{"compound": "PdSeO3", "system": "neutral Se vacancy in a sheet, 40-atom cell", "method": "AM05", "remark": "doubtful", "ionization potential (IP) [eV]": 5.2}
{"compound": "tetragonal Cs2GeF2Cl4(100) slab", "space_group": "I4/mmm", "system": "t_film = 10.5 Å", "method": "r2SCAN meta-GGA", "surface ionization potential (IP) [eV]": 6.9}